DFT results

| compound | space group | method | result |
|---|---|---|---|
| monoclinic InNbO4(010)/monoclinic Ta2O5(110) stack, fit 3 | - | r²SCAN+rVV10 | work of separation 1.23 J m-2; minimum distance across the interface d_min 2.03 Å; interface dipole 0.102 eV |
| pyrochlore V2Lu2O7 | Fd-3m, no. 227 | r²SCAN+U | bulk modulus K 219 GPa |